First-principles data

Within r2SCAN, orthorhombic Rh2PdCdO6 (space group Cmmm, No. 65) is found to have a PDOS(E_F) of cadmium 4d orbitals per eV per atom of Cd of 0.021, a PDOS(E_F) of palladium 4d orbitals per eV per atom of Pd of 0.49, a PDOS(E_F) of rhodium 4d orbitals per eV per atom of Rh of 1.04 and a PDOS(E_F) of oxygen 2p orbitals per eV per atom of O of 0.28. NaEuP2S6 (space group P-1) was studied in r2SCAN, where its PDOS(E_F) of europium 5d orbitals per eV per atom of Eu equals 0.079, its PDOS(E_F) of europium 4f orbitals per eV per atom of Eu equals 2.86, its PDOS(E_F) of phosphorus 3p orbitals per eV per atom of P equals 0.042 and its PDOS(E_F) of sulfur 3p orbitals per eV per atom of S equals 0.39. Within r2SCAN, orthorhombic CuRhCa3 (space group Pmmn, No. 59) is found to have a PDOS(E_F) of calcium 3d orbitals per eV per atom of Ca of 0.29, a PDOS(E_F) of rhodium 4d orbitals per eV per atom of Rh of 0.30 and a PDOS(E_F) of copper 3d orbitals per eV per atom of Cu of 0.080. trigonal SnZnCu4La2 (space group P-3m1, No. 164) was studied in r2SCAN, where its PDOS(E_F) of lanthanum 5d orbitals per eV per atom of La equals 1.40, its PDOS(E_F) of lanthanum 4f orbitals per eV per atom of La equals 0.10, its PDOS(E_F) of copper 3d orbitals per eV per atom of Cu equals 0.094, its PDOS(E_F) of zinc 3d orbitals per eV per atom of Zn equals 0.008, its PDOS(E_F) of tin 5s orbitals per eV per atom of Sn equals 0.025 and its PDOS(E_F) of tin 5p orbitals per eV per atom of Sn equals 0.54. ZrPd6Zn5 (space group Cmmm) was studied in r2SCAN, where its PDOS(E_F) of zirconium 4d orbitals per eV per atom of Zr equals 0.74, its PDOS(E_F) of palladium 4d orbitals per eV per atom of Pd equals 0.13 and its PDOS(E_F) of zinc 3d orbitals per eV per atom of Zn equals 0.006. Within r2SCAN, tetragonal RhWTa2 (space group P4/mmm, No. 123) is found to have a PDOS(E_F) of tantalum 5d orbitals per eV per atom of Ta of 0.61, a PDOS(E_F) of tungsten 5d orbitals per eV per atom of W of 0.33 and a PDOS(E_F) of rhodium 4d orbitals per eV per atom of Rh of 0.62. tetragonal Sn2ZnPdCa (space group I-4m2, No. 119) was studied in r2SCAN, where its PDOS(E_F) of calcium 3d orbitals per eV per atom of Ca equals 0.29, its PDOS(E_F) of palladium 4d orbitals per eV per atom of Pd equals 0.28, its PDOS(E_F) of zinc 3d orbitals per eV per atom of Zn equals 0.013, its PDOS(E_F) of tin 5s orbitals per eV per atom of Sn equals 0.046 and its PDOS(E_F) of tin 5p orbitals per eV per atom of Sn equals 0.46. orthorhombic PdRhMg3 (space group Cmcm, No. 63) was studied in r2SCAN, where its PDOS(E_F) of rhodium 4d orbitals per eV per atom of Rh equals 0.28 and its PDOS(E_F) of palladium 4d orbitals per eV per atom of Pd equals 0.082. cubic GaFeNi2 (space group Fm-3m, No. 225) was studied in r2SCAN, where its PDOS(E_F) of nickel 3d orbitals per eV per atom of Ni equals 0.91, its PDOS(E_F) of iron 3d orbitals per eV per atom of Fe equals 1.24, its PDOS(E_F) of gallium 4s orbitals per eV per atom of Ga equals 0.048 and its PDOS(E_F) of gallium 4p orbitals per eV per atom of Ga equals 0.37. tetragonal BiMnAs2O8 (space group I-4m2, No. 119) was studied in r²SCAN+U, where its PDOS(E_F) of bismuth 6s orbitals per eV per atom of Bi equals 0.61, its PDOS(E_F) of bismuth 6p orbitals per eV per atom of Bi equals 0.016, its PDOS(E_F) of manganese 3d orbitals per eV per atom of Mn equals 0.67, its PDOS(E_F) of arsenic 4s orbitals per eV per atom of As equals 0.010, its PDOS(E_F) of arsenic 4p orbitals per eV per atom of As equals 0.019 and its PDOS(E_F) of oxygen 2p orbitals per eV per atom of O equals 0.29. Within r2SCAN, tetragonal Sn6ScPu (space group P4/mmm, No. 123) is found to have a PDOS(E_F) of plutonium 6d orbitals per eV per atom of Pu of 0.35, a PDOS(E_F) of plutonium 5f orbitals per eV per atom of Pu of 2.07, a PDOS(E_F) of scandium 3d orbitals per eV per atom of Sc of 0.58, a PDOS(E_F) of tin 5s orbitals per eV per atom of Sn of 0.066 and a PDOS(E_F) of tin 5p orbitals per eV per atom of Sn of 0.29. Within r2SCAN, tetragonal GaCuPd2 (space group P4/mmm, No. 123) is found to have a PDOS(E_F) of palladium 4d orbitals per eV per atom of Pd of 0.095, a PDOS(E_F) of copper 3d orbitals per eV per atom of Cu of 0.055, a PDOS(E_F) of gallium 4s orbitals per eV per atom of Ga of 0.089 and a PDOS(E_F) of gallium 4p orbitals per eV per atom of Ga of 0.19. Within r²SCAN+rVV10, rhombohedral Cr2GaMnTe6 (space group R3, No. 146) is found to have a PDOS(E_F) of manganese 3d orbitals per eV per atom of Mn of 0.20, a PDOS(E_F) of gallium 4s orbitals per eV per atom of Ga of 0.019, a PDOS(E_F) of gallium 4p orbitals per eV per atom of Ga of 0.051, a PDOS(E_F) of chromium 3d orbitals per eV per atom of Cr of 0.21, a PDOS(E_F) of tellurium 5s orbitals per eV per atom of Te of 0.014 and a PDOS(E_F) of tellurium 5p orbitals per eV per atom of Te of 0.23. Within r2SCAN, hexagonal ZnNi6Sb (space group P-6m2, No. 187) is found to have a PDOS(E_F) of nickel 3d orbitals per eV per atom of Ni of 0.73, a PDOS(E_F) of zinc 3d orbitals per eV per atom of Zn of 0.009, a PDOS(E_F) of antimony 5s orbitals per eV per atom of Sb of 0.021 and a PDOS(E_F) of antimony 5p orbitals per eV per atom of Sb of 0.19. hexagonal Sn2Al4Sr3 (space group P-62m, No. 189) was studied in r2SCAN, where its PDOS(E_F) of strontium 4d orbitals per eV per atom of Sr equals 0.29, its PDOS(E_F) of aluminum 3p orbitals per eV per atom of Al equals 0.30, its PDOS(E_F) of tin 5s orbitals per eV per atom of Sn equals 0.041 and its PDOS(E_F) of tin 5p orbitals per eV per atom of Sn equals 0.33. tetragonal Y4SiSb2 (space group I-42d, No. 122) was studied in r²SCAN+rVV10, where its PDOS(E_F) of yttrium 4d orbitals per eV per atom of Y equals 0.80, its PDOS(E_F) of silicon 3p orbitals per eV per atom of Si equals 0.11, its PDOS(E_F) of antimony 5s orbitals per eV per atom of Sb equals 0.008 and its PDOS(E_F) of antimony 5p orbitals per eV per atom of Sb equals 0.090. tetragonal lithium monosilicide (space group I4_1/a, No. 88) was studied in r2SCAN, where its PDOS(E_F) of silicon 3p orbitals per eV per atom of Si equals 0.008. Within r2SCAN, tetragonal Cu4CoSc5 (space group P4/mmm, No. 123) is found to have a PDOS(E_F) of scandium 3d orbitals per eV per atom of Sc of 0.71, a PDOS(E_F) of cobalt 3d orbitals per eV per atom of Co of 0.28 and a PDOS(E_F) of copper 3d orbitals per eV per atom of Cu of 0.11. Within r2SCAN, TaRhGa (space group P-62m) is found to have a PDOS(E_F) of tantalum 5d orbitals per eV per atom of Ta of 0.64, a PDOS(E_F) of rhodium 4d orbitals per eV per atom of Rh of 0.46, a PDOS(E_F) of gallium 4s orbitals per eV per atom of Ga of 0.012 and a PDOS(E_F) of gallium 4p orbitals per eV per atom of Ga of 0.27. NiPtSn2 (space group P-3m1) was studied in r2SCAN, where its PDOS(E_F) of nickel 3d orbitals per eV per atom of Ni equals 0.45, its PDOS(E_F) of platinum 5d orbitals per eV per atom of Pt equals 0.22, its PDOS(E_F) of tin 5s orbitals per eV per atom of Sn equals 0.055 and its PDOS(E_F) of tin 5p orbitals per eV per atom of Sn equals 0.37. Within r2SCAN, tetragonal Ti5SiSb2 (space group I4/mcm, No. 140) is found to have a PDOS(E_F) of titanium 3d orbitals per eV per atom of Ti of 1.13, a PDOS(E_F) of silicon 3p orbitals per eV per atom of Si of 0.077, a PDOS(E_F) of antimony 5s orbitals per eV per atom of Sb of 0.009 and a PDOS(E_F) of antimony 5p orbitals per eV per atom of Sb of 0.082. Within r2SCAN, hexagonal ZrSc2S3 (space group P6_3/mmc, No. 194) is found to have a PDOS(E_F) of scandium 3d orbitals per eV per atom of Sc of 0.76, a PDOS(E_F) of zirconium 4d orbitals per eV per atom of Zr of 0.47 and a PDOS(E_F) of sulfur 3p orbitals per eV per atom of S of 0.041. orthorhombic PtCo2Hf6 (space group Immm, No. 71) was studied in r2SCAN, where its PDOS(E_F) of hafnium 5d orbitals per eV per atom of Hf equals 0.67, its PDOS(E_F) of cobalt 3d orbitals per eV per atom of Co equals 0.32 and its PDOS(E_F) of platinum 5d orbitals per eV per atom of Pt equals 0.18. monoclinic Pd4TiHf2As4 (space group Pm, No. 6) was studied in r2SCAN, where its PDOS(E_F) of hafnium 5d orbitals per eV per atom of Hf equals 0.22, its PDOS(E_F) of titanium 3d orbitals per eV per atom of Ti equals 0.30, its PDOS(E_F) of palladium 4d orbitals per eV per atom of Pd equals 0.062, its PDOS(E_F) of arsenic 4s orbitals per eV per atom of As equals 0.004 and its PDOS(E_F) of arsenic 4p orbitals per eV per atom of As equals 0.051.